Within r2SCAN meta-GGA, Na6HgF8 (Fm-3m) is found to have an effective mass of electrons of 0.83 m₀. Within r2SCAN meta-GGA, indium gallium aluminum antimonide (In2Ga3Al3Sb8) (P3m1) (remark: doubtful: the gap is so narrow that the bands may be inverted) is found to have an effective mass of electrons of 0.06 m₀. SrPb2O2Se (P2_1/m) was studied in r2SCAN meta-GGA, where its effective mass of electrons equals 0.55 m₀. Within r2SCAN+rVV10, C4H2O4 (P21/m) is found to have an effective mass of electrons of 1.60 m₀. Within r2SCAN meta-GGA, SnF4 (I41/a) is found to have an effective mass of electrons of 0.55 m₀. Within AM05, Na2CdHfSe2Te2 (Fmm2) (remark: doubtful) is found to have an effective mass of electrons of 0.46 m₀. potassium barium protactinium oxide (K4Ba3PaO8) (C2/m) was studied in r2SCAN meta-GGA, where its effective mass of electrons equals 1.90 m₀. thallium silver protactinium sulfide (Tl2AgPaS4) (P2/m) was studied in r2SCAN+rVV10, where its effective mass of electrons equals 2.00 m₀. Within r2SCAN+U+rVV10, CoICl (Pna2_1) is found to have an effective mass of electrons of 5.40 m₀. Within GGA-PBEsol, LiMgFeO3 (Imm2) (-0.75% uniaxial strain along [001]) (remark: doubtful: it relaxed to a cell whose proportions differ from the given one's by over 8%) is found to have an effective mass of electrons of 2.61 m₀. In2O3 (Pbcn) (+1.2% shear strain between [001] and [010]) was studied in GGA-PBEsol, where its effective mass of electrons equals 0.14 m₀. In the lab, unstrained In2O3 (Ia-3) shows an electron mass of 0.3 m_e (density-of-states). barium ytterbium nickel oxide (BaYb2NiO5) (Immm) was studied in r2SCAN+U, where its effective mass of electrons equals 25.00 m₀. K3OI (Pm-3m) was studied in r2SCAN+rVV10, where its effective mass of electrons equals 0.36 m₀. Within DFT-LDA, C22F14 (P2_1/c) (-1% biaxial strain in the (010) plane) is found to have an effective mass of electrons of 3.21 m₀. C14H18Cl2HgN2 (P-4b2) was studied in r2SCAN+rVV10, where its effective mass of electrons equals 1.80 m₀. PN2F5 (P1) was studied in OFR2 (remark: doubtful), where its effective mass of electrons equals 2.49 m₀. Within r2SCAN+rVV10, C10H13BiI2O2 (C2/c) is found to have an effective mass of electrons of 6.30 m₀. Cs2ZnTe2 (Ibam) was studied in r2SCAN+rVV10, where its effective mass of electrons equals 0.92 m₀. MgV6O5F19 (P1) was studied in r2SCAN+U+rVV10, where its effective mass of electrons equals 30.00 m₀. strontium zinc arsenide (SrZn2As2) (Pnma) was studied in r2SCAN meta-GGA, where its effective mass of electrons equals 0.29 m₀. rubidium lithium tin oxide (RbLiSnO2) (C2/m) was studied in r2SCAN+rVV10, where its effective mass of electrons equals 0.95 m₀. C6H6S6 (P21/c) (at 6 GPa) was studied in r2SCAN meta-GGA, where its effective mass of electrons equals 1.37 m₀. Within r2SCAN meta-GGA, barium zirconium titanium oxide (Ba2ZrTiO6) (Fm-3m) is found to have an effective mass of electrons of 0.76 m₀. Lu5Tc2O12 (C2/m) was studied in r2SCAN meta-GGA, where its effective mass of electrons equals 2.80 m₀. rubidium cesium niobium sulfide (Rb2CsNbS4) (I-42m) was studied in GGA-PBEsol, where its effective mass of electrons equals 1.03 m₀. Within mBJ, ZrGeO4 (Cmmm) is found to have an effective mass of electrons of 0.51 m₀. Within r2SCAN meta-GGA, K3CmO3 (Imma) is found to have an effective mass of electrons of 0.57 m₀. C12H11N2O8V (P2_1/m) was studied in r2SCAN+rVV10, where its effective mass of electrons equals 3.30 m₀. SbAsTe3 (Cm) was studied in HSE06+D3(BJ), where its effective mass of electrons equals 0.19 m₀. Within r2SCAN+rVV10, thallium lanthanum yttrium sulfide (Tl3LaY2S6) (C2/m) is found to have an effective mass of electrons of 1.20 m₀. Li2SnGeS4 (Cm) (-1% biaxial strain in the (100) plane) was studied in SCAN+rVV10, where its effective mass of electrons equals 0.49 m₀. AlSiO3 (P-31m) was studied in vdW-DF3-opt2 (remark: doubtful), where its effective mass of electrons equals 1.15 m₀.